DFT results

AuPd2Sb (space group Fm-3m, cubic), 121Sb Mössbauer spectroscopy by r2SCAN => isomer shift against InSb (Sb) -0.95 mm/s, quadrupole coupling (Sb) 0.00 mm/s
CaCu2EuSb2 (space group P-3m1, trigonal), 121Sb Mössbauer spectroscopy by r2SCAN => isomer shift against InSb (Sb) 2.09 mm/s, quadrupole coupling (Sb) 2.83 mm/s, field gradient Vzz (Sb) -6.46 ×10²¹ V/m², field gradient's asymmetry (Sb) 0.00
ordered FeSb0.5As1.5 (space group Pm, monoclinic), 121Sb Mössbauer spectroscopy by r2SCAN => isomer shift against InSb (Sb) -0.55 mm/s, quadrupole coupling (Sb) 12.23 mm/s, field gradient Vzz (Sb) -27.9 ×10²¹ V/m², field gradient's asymmetry (Sb) 0.25
SbSe4Zr (space group C2/m, monoclinic), 121Sb Mössbauer spectroscopy by r²SCAN+rVV10 => isomer shift against InSb (Sb) -3.24 mm/s, quadrupole coupling (Sb) -1.91 mm/s, field gradient Vzz (Sb) 4.36 ×10²¹ V/m², field gradient's asymmetry (Sb) 0.21
CsRb2InSb2 (space group Ibam), 121Sb Mössbauer spectrum by r²SCAN+rVV10 => isomer shift against InSb (Sb) 0.37 mm/s, quadrupole coupling (Sb) 10.95 mm/s, field gradient Vzz (Sb) -25.0 ×10²¹ V/m², field gradient's asymmetry (Sb) 0.28
S4SbZr (space group C2/m, monoclinic), 121Sb Mössbauer spectroscopy by r²SCAN+rVV10 => isomer shift against InSb (Sb) -2.71 mm/s, quadrupole coupling (Sb) -1.39 mm/s, field gradient Vzz (Sb) 3.17 ×10²¹ V/m², field gradient's asymmetry (Sb) 0.39
AlSbI6 (space group C2/m), 121Sb Mössbauer spectrum by r²SCAN+rVV10 => isomer shift against InSb (Sb) -6.76 mm/s, quadrupole coupling (Sb) -9.19 mm/s, field gradient Vzz (Sb) 21.0 ×10²¹ V/m², field gradient's asymmetry (Sb) 0.68
FeNi6Sb (space group P4/mmm, tetragonal), 121Sb Mössbauer spectroscopy by r2SCAN => isomer shift against InSb (Sb) 2.93 mm/s, quadrupole coupling (Sb) -2.51 mm/s, field gradient Vzz (Sb) 5.74 ×10²¹ V/m², field gradient's asymmetry (Sb) 0.00